DFT results

AlAu (space group No. 129); PET-MAD-S 1.6 (machine-learned potential); conventional cell volume 67.79 Å³; number of atoms in the cell 4
Na₂CsAs (space group No. 160); MACE-MPA-0 (machine-learned potential); conventional cell volume (hexagonal axes, 12 atoms) 446.0 Å³
Al₂NiRu (space group No. 225); PBEsol; volume of the unit cell (Z = 4) 199.2 Å³
Bi₂AgRbSe₄ (space group No. 36); r2SCAN+rVV10; conventional cell volume (Z = 4) 943.7 Å³
CuCs₂SbBr₆ (space group No. 123); WC; unit cell volume (10 atoms) 328.3 Å³
Fe2P-type Pd₂Ge; HISS; unit cell volume (9 atoms) 132.8 Å³
Na2CoIrS4 (space group P2/m); r2SCAN+rVV10; unit cell volume 134.2 Å³; number of formula units Z 1; volume per atom 16.77 Å³
GaFe₃Ge₂ (space group No. 191); r²SCAN; conventional cell volume (Z = 1) 87.18 Å³